Simulation summary

r²SCAN run on Ca2Ir2GaAl in Ibam finished: mean imaginary part of the interband dielectric function from 800 to 2500 nm = 35
r²SCAN run on Ta5Ir4Pd in P4/mmm finished: mean imaginary part of the interband dielectric function from 800 to 2500 nm = 27
r²SCAN run on ZrTaMnRu in P4mm finished: mean imaginary part of the interband dielectric function from 800 to 2500 nm = 24
r²SCAN run on LaNbRu in P4/nmm finished: mean imaginary part of the interband dielectric function from 800 to 2500 nm = 27
r²SCAN run on Hf4CP2N in P-3m1 finished: mean imaginary part of the interband dielectric function from 800 to 2500 nm = 19
r²SCAN run on LaPd9Zn3 in C2/m finished: mean imaginary part of the interband dielectric function from 800 to 2500 nm = 37
r²SCAN run on PtAg4 in C2/m finished: mean imaginary part of the interband dielectric function from 800 to 2500 nm = 23
r²SCAN run on CaGa2Al in Pnma finished: mean imaginary part of the interband dielectric function from 800 to 2500 nm = 21